At the r²SCAN0 level, Fr2KYCl6 in C2/m shows a total magnetic moment per formula unit of 0.00 μB.